1. D019 MoCo3, uniaxial strain ∥ [1-100]: -3%: SevenNet-0 (machine-learned potential) strain energy Es 7.158 meV/atom, uniaxial tensile stress (negative in compression) -6.507 GPa
2. I1 La1 Pt1 [P-3m1, No. 164], (0001)-plane biaxial strain: +2.25%, cell clamped out of plane: rVV10 strain energy Es 8.385 meV/atom, average in-plane stress (tensile positive) 1.693 GPa
3. Cd3 Hg2 S4 Te1 [R3m, No. 160], (10-10)-plane biaxial strain: +2.25%, cell clamped out of plane: DFT-r2SCAN strain energy Es 9.239 meV/atom, average in-plane stress (tensile positive) 2.487 GPa
4. Ca2 S4 Th1 [Cmmm, No. 65], uniaxial strain ∥ [001]: -4.5%: PET-MAD-S 1.6 (machine-learned potential) strain energy Es 19.05 meV/atom, uniaxial tensile stress (negative in compression) -5.005 GPa
5. strontium nickelate [P63mc, No. 186], -2.25% (11-20) biaxial strain: DFT-r2SCAN strain energy Es 8.520 meV/atom, average in-plane stress (tensile positive) -5.040 GPa
6. As2 Ga3 In2 P3 [R3m, No. 160], (11-20)-plane biaxial strain: +1.5%, cell clamped out of plane: DFT-r2SCAN strain energy Es 5.670 meV/atom, average in-plane stress (tensile positive) 2.500 GPa
7. Al3 Ga2 In1 Sb6 [P3m1, No. 156], +1% (11-20) biaxial strain: AM05 strain energy Es 1.696 meV/atom, average in-plane stress (tensile positive) 0.889 GPa
8. cubic cadmium sulfide [F-43m, No. 216], +2% (111) biaxial strain: PET-MAD-S 1.6 (machine-learned potential) strain energy Es 6.005 meV/atom, average in-plane stress (tensile positive) 1.855 GPa
9. Hf1 N4 Sc3 [Cmmm, No. 65], uniaxial strain ∥ [001]: -3%: MACE-MPA-0 (machine-learned potential) strain energy Es 14.67 meV/atom, uniaxial tensile stress (negative in compression) -14.02 GPa
10. Nb1 O6 Sc1 Sr2 [C2/m, No. 12], strained +1.2% in shear between [001] and [010]: DFT-PBEsol strain energy Es 0.199 meV/atom, shear stress component 0.419 GPa
11. C14 YOs2, +2.4% (0001) biaxial strain: DFT-r2SCAN (remark: doubtful) strain energy Es 14.22 meV/atom
12. As1 Cs1 Cu1 [C2/m, No. 12], -1.5% (100) biaxial strain: DFT-r2SCAN (remark: doubtful: the k-mesh, or the interpolation on it, may be too coarse) strain energy Es 2.989 meV/atom, average in-plane stress (tensile positive) -0.906 GPa
13. half-Heusler TiPtGe [F-43m, No. 216], -1.5% (110) biaxial strain: DFT-r2SCAN strain energy Es 7.712 meV/atom, average in-plane stress (tensile positive) -4.642 GPa
14. Hf1 O8 Sn3 [P-4m2, No. 115], uniaxial strain ∥ [001]: -1.5%: SevenNet-l3i5+D3(BJ) (machine-learned potential) strain energy Es 1.205 meV/atom, uniaxial tensile stress (negative in compression) -1.838 GPa
15. 3R-molybdenum diselenide, +1.2% (0001) biaxial strain: vdW-DF-cx strain energy Es 3.878 meV/atom, average in-plane stress (tensile positive) 2.525 GPa
16. YCu2Sn2 [P4/nmm], -2% biaxial strain in the (001) plane: HSE12s (remark: doubtful) strain energy Es 6.669 meV/atom
17. MgAlIn2 [I-4m2], +3% biaxial strain in the (001) plane, other dimensions held: DFT (LDA) (remark: doubtful) strain energy Es 11.40 meV/atom
18. Bi1 Na2 Se1 Te3 Y1 [Pm, No. 6], (010)-plane biaxial strain: +2%, cell clamped out of plane: PET-MAD-S 1.6 (machine-learned potential) strain energy Es 4.776 meV/atom, average in-plane stress (tensile positive) 1.190 GPa
19. Al2 Ga1 P3 [I-4m2, No. 119], +2% (001) biaxial strain: GFN1-xTB (tight binding) strain energy Es 5.301 meV/atom, average in-plane stress (tensile positive) 1.916 GPa
20. Al1 Ru9 [P-6m2, No. 187], -1.5% (11-20) biaxial strain: GFN1-xTB (tight binding) strain energy Es 7.752 meV/atom, average in-plane stress (tensile positive) -6.675 GPa
21. As3 Fe2 Pt2 Sb1 Zr4 [C2, No. 5], -3% (100) biaxial strain: PET-MAD-S 1.6 (machine-learned potential) strain energy Es 25.50 meV/atom, average in-plane stress (tensile positive) -7.473 GPa
22. chalcopyrite CuBSe2 [I-42d, No. 122], -3% (100) biaxial strain: PET-OMat-S (machine-learned potential) strain energy Es 13.68 meV/atom, average in-plane stress (tensile positive) -4.293 GPa
23. Cl6 Cs1 In1 K2 [R3, No. 146], -1% (0001) biaxial strain: DFT-r2SCAN strain energy Es 0.510 meV/atom, average in-plane stress (tensile positive) -0.236 GPa
24. wurtzite CdSe [P63mc], +1% biaxial strain in the (10-10) plane: mBEEF strain energy Es 0.890 meV/atom, average in-plane stress (tensile positive) 0.710 GPa